First-principles data

| crystal | symmetry | system | method | remark | result |
|---|---|---|---|---|---|
| ZrLaSb | P4/nmm, #129 | - | r2SCAN+rVV10 | - | C11 111 GPa; C12 70.8 GPa; C13 48.9 GPa; C33 125 GPa; C44 39.4 GPa; C66 65.5 GPa |
| Al6As5Sb | C222, #21 | at 3 GPa | mBJ | - | calculated band-gap energy 1.85 eV |
| BiPdCe | P6_3/mmc, #194 | - | DFT-HSE06 | - | cell volume per atom 25.9 Å³/atom |
| Mg5Rb2As4 | Cmcm, #63 | As_i | DFT-HSE06 | - | (1+/0) CTL above the VBM 0.71 eV; (1+/0) CTL below the CBM 1.40 eV; (0/1-) CTL above the VBM 1.04 eV; (0/1-) CTL below the CBM 1.06 eV |
| Ca1.8Ba0.2CuO3 | Immm, #71 | randomly mixed alloy | DFT-r2SCAN | - | cell volume per atom 12.9 Å³/atom |
| Fe11MoY | Imm2, #44 | (001) surface plane | DFT-r2SCAN | - | specific surface energy 2.23 J m⁻² |
| RbCON4H | P-1, #2 | - | r2SCAN shifted to the HSE06 gap | - | direct absorption onset at α = 1 μm⁻¹ 5.35 eV; calculated absorption onset energy minus bandgap 0.15 eV; direct absorption onset at α = 10 μm⁻¹ 5.43 eV; α_direct at λ = 589 nm 0.00 per μm; theoretical maximum power conversion efficiency of a 0.5 μm thick solar cell from direct absorption 0.0 % |
| ordered MgSe0.2S0.8 | I4/mmm, #139 | - | r2SCAN+rVV10 | - | total magnetic moment per atom 0.00 Bohr magnetons per atom |
| ZrCuF6 | P-1, #2 | - | DFT-HSE06 | - | calculated band-gap energy 4.72 eV |
| AgPt2Ca8 | Cm, #8 | - | DFT-r2SCAN | metallic, and in good metals electrons carry most of the heat | bulk modulus divided by modulus of rigidity 2.75; speed of sound (longitudinal) 3.23 km s⁻¹; transverse elastic wave velocity vt 1.60 km s⁻¹; mean sound velocity vm 1.79 km s⁻¹; ΘD 170 K; lower limit of lattice thermal conductivity 0.36 W/m·K |
| MgPd2Ga4 | P42/mnm | - | DFT-r2SCAN | - | N_4d(EF) of Pd in states/(eV·Pd atom) 0.16; N_4s(EF) of Ga in states/(eV·Ga atom) 0.12; N_4p(EF) of Ga in states/(eV·Ga atom) 0.28 |
| ZnAg2La8 | C2/m, #12 | - | DFT-r2SCAN | - | spectral width of the hyperbolic regime 0.00 eV; average imaginary part of the interband relative permittivity (800–2500 nm) 52 |
| In2B2NAs3 | Amm2 | at 3 GPa | HSEsol | - | calculated band-gap energy 0.00 eV |
| BaSn2Bi | Cm | - | r2SCAN+rVV10 | - | N(EF) with SOC 0.48 per eV per atom |
| Pt3SnS8 | C2/m, #12 | -1.2% biaxial strain in the (100) plane | r2SCAN+rVV10 | doubtful | hole eff. mass (directional harmonic avg.) 0.913 m_0 |
| Fe2P3O12 | R-3c, #167 | - | DFT-HSE06 | - | calculated band-gap energy 0.39 eV |